Simulation summary

With r2SCAN meta-GGA, we obtain for ThZn2Al2 (I4/mmm) a volume of 19 Å³/atom.

With DFT-LDA, we obtain for a 2D sheet of tetragonal SnO (1L) a cleavage energy of 0.6 J/m2.

Calculations on HfCoSn (P-62m) with r2SCAN meta-GGA yield a calculated band gap of 0.0 eV.

Calculations on Hf2Zr2Zn3 (P6/mmm) with r2SCAN meta-GGA yield a formation energy of -0.2 eV/atom.

Calculations on CaAg3 (Pm-3m) with PW91 yield a calculated band gap of 0.0 eV.

Calculations on Li7Sn2 (Cmmm) with r²SCAN, for the best-conducting or the mean polarisation (remark: above a zero of ε1 at 0.78 eV that is too damped to count) yield an energy of the lowest plasmon for the best-conducting or the mean polarisation of 11.78 eV.

Calculations on In3PAs2 (P3m1) (+3% (0001) biaxial strain, out-of-plane dimension fixed) with RPBE yield an energy relative to the unstrained cell of 18.09 meV/atom and a mean in-plane stress, positive in tension of 2.979 GPa.

Calculations on S (P3_121) with GW (G0W0 from PBE) yield a calculated band gap of 4.6 eV. When S (orthorhombic, Fddd) is measured, the band gap is 2.6 eV.